DFT results

According to r2SCAN+rVV10, SrSb3Te6 in P21/m has a Sb 5s PDOS per atom integrated over occupied states of 1.9, a mean energy of the filled antimony 5s states measured from the Fermi level of -8.83 eV, a Sb 5p PDOS per atom integrated over occupied states of 2.7, a Te 5s PDOS per atom integrated over occupied states of 1.9, a mean energy of the filled tellurium 5s states measured from the Fermi level of -10.74 eV and a Te 5p PDOS per atom integrated over occupied states of 4.4.
According to r2SCAN+rVV10, SrLaCuTeS2 in Cmcm has a La 5d PDOS per atom integrated over occupied states of 1.9, a La 4f PDOS per atom integrated over occupied states of 0.2, a La 4f-band center vs. VBM (occupied states) of -1.70 eV, a Cu 3d PDOS per atom integrated over occupied states of 9.8, a Cu 3d-band center vs. VBM (occupied states) of -2.07 eV and a Te 5s PDOS per atom integrated over occupied states of 1.7.
At the DFT (r2SCAN) level, NaClF2 in R-3m shows a Cl 3p PDOS per atom integrated over occupied states of 4.6, a Cl 3p-band center vs. VBM (occupied states) of -1.80 eV, a F 2p PDOS per atom integrated over occupied states of 5.5 and a F 2p-band center vs. VBM (occupied states) of -3.56 eV.
According to DFT (r2SCAN), TiVMoPt in F-43m has a Pt 5d PDOS per atom integrated over occupied states of 8.8 and a mean energy of the filled platinum 5d states measured from the Fermi level of -4.72 eV.